First-principles data

compound & space group & method & result \\
\hline
Ag2GeS3 & #36 & GGA-PBEsol & unit cell volume (Z = 4) 518.0 Å³ \\
NiCu & #187 & EAM (force field) & unit cell volume 23.05 Å³; number of formula units Z 1 \\
ZrHfSe2H4 & #6 & WC & unit cell volume 94.86 Å³; number of formula units Z 1 \\
TiCu2Al4 & R-3m & MACE-MPA-0 (machine-learned potential) & unit cell volume (hexagonal axes, 21 atoms) 314.8 Å³ \\
HfZr3O8 & C222 & r²SCAN & unit cell volume 342.5 Å³; number of formula units Z 2 \\
MgGePb2N4 & #40 & optB88-vdW & unit cell volume 523.3 Å³; number of formula units Z 4 \\
Y2Cu17 & R-3m & r²SCAN & unit cell volume (hexagonal axes) 764.4 Å³; number of formula units Z 3; volume per atom 13.41 Å³ \\
KGeH3 (potassium germyl) & #62 & r²SCAN & unit cell volume (Z = 4) 331.0 Å³ \\
Sn3SeS3 & #63 & r2SCAN+rVV10 & unit cell volume 695.2 Å³; number of atoms in the cell 28 \\
B2 AlPd & #221 & r²SCAN & unit cell volume (2 atoms) 28.38 Å³ \\
FeSb & Pbcm & r²SCAN & unit cell volume (8 atoms) 147.8 Å³; volume per atom 18.47 Å³ \\
tetragonal scheelite BVO & #88 & GGA-PBEsol & unit cell volume (Z = 4) 302.0 Å³ \\